Simulation summary

Within DFT (LDA), spinel cadmium thioaluminate [Fd-3m, cubic] is found to have a volume of the conventional unit cell of 1061 Å³ and a number of formula units Z of 8.
NbV4Pd5 [P4/mmm, tetragonal] was studied in DFT-PBEsol, where its volume of the conventional unit cell equals 140.6 Å³ and its number of atoms in the cell equals 10.
Within DFT-r2SCAN, HgCu3O2 [P2, monoclinic] is found to have a volume of the conventional unit cell of 178.5 Å³ and a number of atoms in the cell of 12.
CsGaTe2 [Ama2, orthorhombic] was studied in DFT-r2SCAN (remark: doubtful: two programs disagree under PBEsol), where its volume of the conventional unit cell equals 743.0 Å³ and its number of atoms in the cell equals 16.
In3Li5O4 [P2, monoclinic] was studied in DFT-PBE, where its volume of the conventional unit cell equals 195.7 Å³ and its number of atoms in the cell equals 12.
Within DFT-r2SCAN, InAl4N4Sb [I-4] is found to have a volume of the conventional unit cell of 280.5 Å³, a number of atoms in the cell of 20 and a volume per atom of 14.02 Å³.
Co3Al2 [R-3m] was studied in MACE-MPA-0 (machine-learned potential), where its volume of the conventional unit cell (hexagonal axes) equals 381.4 Å³ and its number of formula units Z equals 6.
Within r²SCAN+U, Li2AlCrO4 [P2/m] is found to have a volume of the conventional unit cell of 67.04 Å³ and a number of atoms in the cell of 8.
Ba2CaB2Se5S [P1, triclinic] was studied in SevenNet-l3i5+D3(BJ) (machine-learned potential), where its volume of the conventional unit cell equals 290.8 Å³ and its number of formula units Z equals 1.
ZrTa2SnSe8 [P2/m, monoclinic] was studied in rev-vdW-DF2, where its volume of the conventional unit cell (12 atoms) equals 293.2 Å³.
Within DFT-r2SCAN, EuZnIn [Pnma] is found to have a volume of the conventional unit cell of 298.8 Å³ and a number of atoms in the cell of 12.
Within r²SCAN+D3(BJ), AgAuAl2O4 [C2, monoclinic] is found to have a volume of the conventional unit cell (Z = 2) of 255.6 Å³.
Within DFT-r2SCAN, Be2ZnF6 [C222, orthorhombic] is found to have a volume of the conventional unit cell of 267.3 Å³, a number of formula units Z of 2 and a volume per atom of 14.85 Å³.
Within DFT (LDA), CsH (cesium hydride) [P6_3/mmc, hexagonal] is found to have a volume of the conventional unit cell of 108.9 Å³ and a number of formula units Z of 2.
AgI3 [R-3m, rhombohedral] was studied in DFT-HSE06, where its volume of the conventional unit cell (hexagonal axes) equals 489.5 Å³ and its number of formula units Z equals 3.
Within DFT-HSE06, W5Ta4 [C2/m, monoclinic] is found to have a volume of the conventional unit cell of 299.9 Å³ and a number of atoms in the cell of 18.